Compound & Symmetry & Method & Result \\
\hline
L21 Co$_2$MnAl & - & r2SCAN meta-GGA & interband imaginary permittivity ε″ at 0.5 eV 56; interband imaginary permittivity ε″ at 0.75 eV 30; interband imaginary permittivity ε″ at 1 eV 23; interband imaginary permittivity ε″ at 1.25 eV 20; interband imaginary permittivity ε″ at 1.5 eV 20; interband imaginary permittivity ε″ at 2 eV 15 \\
Mg$_2$PdSn & P6$_3$/mmc, hexagonal & r2SCAN meta-GGA & interband imaginary permittivity ε″ at 0.5 eV 20; interband imaginary permittivity ε″ at 0.75 eV 11; interband imaginary permittivity ε″ at 1 eV 13; interband imaginary permittivity ε″ at 1.25 eV 24; interband imaginary permittivity ε″ at 1.5 eV 28; interband imaginary permittivity ε″ at 2 eV 26 \\
Na$_2$CuAuTe$_2$ & P$\bar{6}$m2, hexagonal & r²SCAN+rVV10 & interband imaginary permittivity ε″ at 0.5 eV 7.7; interband imaginary permittivity ε″ at 0.75 eV 4.6; interband imaginary permittivity ε″ at 1 eV 3.5; interband imaginary permittivity ε″ at 1.25 eV 3.7; interband imaginary permittivity ε″ at 1.5 eV 4.2; interband imaginary permittivity ε″ at 2 eV 3.3 \\
Y$_5$Sn$_4$ & P6$_3$/mcm, hexagonal & r2SCAN meta-GGA & interband imaginary permittivity ε″ at 3 eV 11; interband imaginary permittivity ε″ at 5 eV 10 \\
Sc$_3$Ir$_5$B$_2$ & P4/mbm, tetragonal & r2SCAN meta-GGA & interband imaginary permittivity ε″ at 0.5 eV 11; interband imaginary permittivity ε″ at 0.75 eV 13; interband imaginary permittivity ε″ at 1 eV 22; interband imaginary permittivity ε″ at 1.25 eV 42; interband imaginary permittivity ε″ at 1.5 eV 37; interband imaginary permittivity ε″ at 2 eV 25 \\
Sb$_2$Po$_2$Se & R$\bar{3}$m, rhombohedral & r²SCAN+rVV10 & interband imaginary permittivity ε″ at 0.5 eV 8.8; interband imaginary permittivity ε″ at 0.75 eV 16; interband imaginary permittivity ε″ at 1 eV 30; interband imaginary permittivity ε″ at 1.25 eV 50; interband imaginary permittivity ε″ at 1.5 eV 51; interband imaginary permittivity ε″ at 2 eV 60 \\
Sc$_4$ZnSnN$_2$ & P$\bar{6}$m2, hexagonal & r2SCAN meta-GGA & interband imaginary permittivity ε″ at 3 eV 9.3; interband imaginary permittivity ε″ at 5 eV 8.5 \\
Nb$_4$C$_2$AsS & P$\bar{6}$m2, hexagonal & r2SCAN meta-GGA & interband imaginary permittivity ε″ at 0.5 eV 48; interband imaginary permittivity ε″ at 0.75 eV 50; interband imaginary permittivity ε″ at 1 eV 65; interband imaginary permittivity ε″ at 1.25 eV 37; interband imaginary permittivity ε″ at 1.5 eV 25; interband imaginary permittivity ε″ at 2 eV 18 \\